Lu2TiO5 [Pnma] (at 300 K) was studied in r2SCAN meta-GGA, where its lattice thermal conductivity (kL) equals 7.0 W/(m·K), its phonon thermal conductivity of the isotopically pure crystal equals 7.0 W/(m·K), its κ_lat (grain size 100 nm) equals 4.1 W/(m·K), its phonon thermal diffusivity Dph equals 2.8 mm²/s, its heat capacity at constant volume (Cv) equals 2.50 MJ/(m³ K) and its anharmonic linewidth/frequency (heat-capacity-weighted, %) equals 2.3.
LiSrSb [Pnma] (at 600 K) was studied in r2SCAN+rVV10, where its lattice contribution to the thermal conductivity parallel to a equals 1.5 W/(m·K), its b-direction phonon thermal conductivity kph equals 1.9 W/(m·K) and its κph ∥ c equals 1.2 W/(m·K).
Cl3Ti [C2/c, no. 15] (at 600 K) was studied in r2SCAN+U+rVV10, where its lattice thermal conductivity (kL) equals 1.4 W/(m·K), its phonon thermal conductivity of the isotopically pure crystal equals 1.4 W/(m·K), its κ_lat (grain size 100 nm) equals 1.3 W/(m·K), its phonon thermal diffusivity Dph equals 0.83 mm²/s, its heat capacity at constant volume (Cv) equals 1.67 MJ/(m³ K) and its anharmonic linewidth/frequency (heat-capacity-weighted, %) equals 5.0.
CuGeHo3S7 [P6_3, no. 173] (at 600 K) was studied in r2SCAN meta-GGA, where its lattice thermal conductivity (kL) equals 1.0 W/(m·K), its phonon thermal conductivity of the isotopically pure crystal equals 1.0 W/(m·K), its κ_lat (grain size 100 nm) equals 0.85 W/(m·K), its phonon thermal diffusivity Dph equals 0.51 mm²/s, its heat capacity at constant volume (Cv) equals 2.00 MJ/(m³ K) and its anharmonic linewidth/frequency (heat-capacity-weighted, %) equals 5.1.
BaZnP2O7 [P-1] (at 300 K) was studied in r2SCAN meta-GGA, where its lattice thermal conductivity (kL) equals 1.6 W/(m·K), its phonon thermal conductivity of the isotopically pure crystal equals 1.6 W/(m·K), its κ_lat (grain size 100 nm) equals 1.3 W/(m·K), its phonon thermal diffusivity Dph equals 0.75 mm²/s, its heat capacity at constant volume (Cv) equals 2.13 MJ/(m³ K) and its anharmonic linewidth/frequency (heat-capacity-weighted, %) equals 3.0.
Within r2SCAN meta-GGA, double perovskite InO6SbSr2 (at 600 K) is found to have a lattice contribution to the thermal conductivity parallel to a of 2.1 W/(m·K), a b-direction phonon thermal conductivity kph of 2.1 W/(m·K) and a κph ∥ c of 2.2 W/(m·K).
Within r2SCAN meta-GGA, CuO2Pd [Pmna, no. 53] (at 300 K) is found to have a lattice contribution to the thermal conductivity parallel to a of 58 W/(m·K), a b-direction phonon thermal conductivity kph of 58 W/(m·K) and a κph ∥ c of 63 W/(m·K).
Within r2SCAN meta-GGA, AsNbO5 [P4/n, no. 85] (at 300 K) is found to have a lattice contribution to the thermal conductivity parallel to a of 11 W/(m·K), a b-direction phonon thermal conductivity kph of 11 W/(m·K) and a κph ∥ c of 5.8 W/(m·K).
Within r2SCAN meta-GGA, H8Sr2Th [Immm, no. 71] (at 300 K) is found to have a lattice contribution to the thermal conductivity parallel to a of 12 W/(m·K), a b-direction phonon thermal conductivity kph of 8.7 W/(m·K) and a κph ∥ c of 7.6 W/(m·K).
Cu2O4Se-II (at 300 K) was studied in r2SCAN meta-GGA, where its lattice contribution to the thermal conductivity parallel to a equals 3.8 W/(m·K), its b-direction phonon thermal conductivity kph equals 4.5 W/(m·K) and its κph ∥ c equals 3.2 W/(m·K).
Within r2SCAN meta-GGA, La2N7P3 [C2/c, no. 15] (at 300 K) is found to have a lattice thermal conductivity (kL) of 15 W/(m·K), a phonon thermal conductivity of the isotopically pure crystal of 15 W/(m·K), a κ_lat (grain size 100 nm) of 7.6 W/(m·K), a phonon thermal diffusivity Dph of 7.3 mm²/s, a heat capacity at constant volume (Cv) of 2.08 MJ/(m³ K) and an anharmonic linewidth/frequency (heat-capacity-weighted, %) of 0.85.
AsCuFeO6 [C2/c, no. 15] (at 600 K) was studied in r2SCAN+U, where its lattice thermal conductivity (kL) equals 5.5 W/(m·K), its phonon thermal conductivity of the isotopically pure crystal equals 5.5 W/(m·K), its κ_lat (grain size 100 nm) equals 4.5 W/(m·K), its phonon thermal diffusivity Dph equals 1.4 mm²/s, its heat capacity at constant volume (Cv) equals 3.85 MJ/(m³ K) and its anharmonic linewidth/frequency (heat-capacity-weighted, %) equals 2.8.
Cs2LiNd(BO3)2 [Pbcm] (at 300 K) was studied in r2SCAN meta-GGA, where its lattice thermal conductivity (kL) equals 1.0 W/(m·K), its phonon thermal conductivity of the isotopically pure crystal equals 1.0 W/(m·K), its κ_lat (grain size 100 nm) equals 0.87 W/(m·K), its phonon thermal diffusivity Dph equals 0.54 mm²/s and its heat capacity at constant volume (Cv) equals 1.89 MJ/(m³ K).
Within r2SCAN+rVV10, AgBiSe3Sr [P2_1/m, no. 11] (at 300 K) is found to have a lattice contribution to the thermal conductivity parallel to a of 0.70 W/(m·K), a b-direction phonon thermal conductivity kph of 1.1 W/(m·K) and a κph ∥ c of 0.78 W/(m·K).
Within r2SCAN+U, Br2Ni5O12Se4 [P-1, no. 2] (at 300 K) is found to have a lattice thermal conductivity (kL) of 2.4 W/(m·K), a phonon thermal conductivity of the isotopically pure crystal of 2.4 W/(m·K), a κ_lat (grain size 100 nm) of 1.7 W/(m·K), a phonon thermal diffusivity Dph of 1.1 mm²/s, a heat capacity at constant volume (Cv) of 2.20 MJ/(m³ K) and an anharmonic linewidth/frequency (heat-capacity-weighted, %) of 2.6.
Within r2SCAN meta-GGA, MgO6RuSb [P4_2nm, no. 102] (at 600 K) is found to have a lattice thermal conductivity (kL) of 9.3 W/(m·K), a phonon thermal conductivity of the isotopically pure crystal of 9.4 W/(m·K), a κ_lat (grain size 100 nm) of 6.2 W/(m·K), a phonon thermal diffusivity Dph of 2.7 mm²/s, a heat capacity at constant volume (Cv) of 3.44 MJ/(m³ K) and an anharmonic linewidth/frequency (heat-capacity-weighted, %) of 2.3.
Within r2SCAN meta-GGA, Ca2Zn2P3 [C2/m] (at 600 K) is found to have a lattice contribution to the thermal conductivity parallel to a of 1.2 W/(m·K), a b-direction phonon thermal conductivity kph of 2.2 W/(m·K) and a κph ∥ c of 1.5 W/(m·K).
24R-SiC [R3m] (at 300 K) was studied in r2SCAN meta-GGA, where its lattice thermal conductivity (kL) equals 380 W/(m·K), its phonon thermal conductivity of the isotopically pure crystal equals 420 W/(m·K), its κ_lat (grain size 100 nm) equals 89 W/(m·K), its phonon thermal diffusivity Dph equals 180 mm²/s, its heat capacity at constant volume (Cv) equals 2.14 MJ/(m³ K) and its anharmonic linewidth/frequency (heat-capacity-weighted, %) equals 0.13. In experiments on SiC (phase not stated), the thermal conductivity is 4.9 W/(cm K) (300 K).
Ba2H6Pt [Cmce, no. 64] (at 300 K) was studied in r2SCAN meta-GGA, where its b-direction phonon thermal conductivity kph equals 2.7 W/(m·K) and its κph ∥ c equals 2.8 W/(m·K).
InMoO4 [C2/c, no. 15] (at 300 K) was studied in r2SCAN+U, where its lattice contribution to the thermal conductivity parallel to a equals 6.5 W/(m·K), its b-direction phonon thermal conductivity kph equals 2.9 W/(m·K) and its κph ∥ c equals 6.6 W/(m·K).
KV3O8 [P21/m] (at 300 K) was studied in r2SCAN meta-GGA, where its lattice thermal conductivity (kL) equals 1.7 W/(m·K), its phonon thermal conductivity of the isotopically pure crystal equals 1.7 W/(m·K), its κ_lat (grain size 100 nm) equals 1.5 W/(m·K), its phonon thermal diffusivity Dph equals 0.76 mm²/s, its heat capacity at constant volume (Cv) equals 2.27 MJ/(m³ K) and its anharmonic linewidth/frequency (heat-capacity-weighted, %) equals 3.9.
BNaO3Sr [P2_1/c, no. 14] (at 300 K) was studied in r2SCAN meta-GGA, where its lattice thermal conductivity (kL) equals 1.8 W/(m·K), its phonon thermal conductivity of the isotopically pure crystal equals 1.8 W/(m·K), its κ_lat (grain size 100 nm) equals 1.6 W/(m·K), its phonon thermal diffusivity Dph equals 0.72 mm²/s, its heat capacity at constant volume (Cv) equals 2.44 MJ/(m³ K) and its anharmonic linewidth/frequency (heat-capacity-weighted, %) equals 3.8.
SSiTe [P2_1/c, no. 14] (at 300 K) was studied in r2SCAN+rVV10, where its lattice thermal conductivity (kL) equals 1.9 W/(m·K), its phonon thermal conductivity of the isotopically pure crystal equals 1.9 W/(m·K), its κ_lat (grain size 100 nm) equals 1.4 W/(m·K), its phonon thermal diffusivity Dph equals 1.5 mm²/s, its heat capacity at constant volume (Cv) equals 1.23 MJ/(m³ K) and its anharmonic linewidth/frequency (heat-capacity-weighted, %) equals 1.3.
Within r2SCAN+rVV10, K2BiScTe4 [P2/m] (at 300 K) is found to have a lattice thermal conductivity (kL) of 1.9 W/(m·K), a phonon thermal conductivity of the isotopically pure crystal of 1.9 W/(m·K), a κ_lat (grain size 100 nm) of 1.5 W/(m·K), a phonon thermal diffusivity Dph of 1.6 mm²/s, a heat capacity at constant volume (Cv) of 1.18 MJ/(m³ K) and an anharmonic linewidth/frequency (heat-capacity-weighted, %) of 2.3.